defect chalcopyrite CdIn2Te4 | vdW-DF-cx | unit cell volume: 485.5 Å³ | number of atoms in the cell: 14
CuFe2V3O12 in P-1 | r²SCAN+U | unit cell volume: 465.8 Å³ | number of atoms in the cell: 36
K2Ac2IrO7 in R-3c | r2SCAN meta-GGA | unit cell volume (hexagonal axes, 72 atoms): 1141 Å³ | volume per atom: 15.85 Å³
LiAg2Bi3Se6 in C2/m | r²SCAN+rVV10 | volume of the conventional unit cell: 581.8 Å³ | number of atoms in the cell: 24
CaO3 in Aea2 | HSE06 hybrid DFT | volume of the conventional unit cell: 196.6 Å³ | number of atoms in the cell: 16
Al2GeSiO7 in Cm | SevenNet-0+D3(BJ) (machine-learned potential) | unit cell volume: 232.6 Å³ | number of formula units Z: 2
Ru2HfGe2 in I4/mmm | PET-OMat-S (machine-learned potential) | unit cell volume (10 atoms): 167.6 Å³ | volume per atom: 16.76 Å³
NdB4 in P4/mbm | vdW-DF2 | cell volume (20 atoms): 223.6 Å³
Sc2O3 in R-3 | PET-OMAD-S (machine-learned potential) | conventional cell volume (hexagonal axes): 365.1 Å³ | number of atoms in the cell: 30 | volume per atom: 12.17 Å³
γ-TiAl in P4/mmm | EAM (force field) | cell volume: 33.46 Å³ | number of atoms in the cell: 2
Sc4GeSe2Te in P2/m | optPBE-vdW | volume of the unit cell: 178.3 Å³ | number of atoms in the cell: 8
LaCr4Am3O12 in Pm | r²SCAN+U | conventional cell volume (20 atoms): 230.6 Å³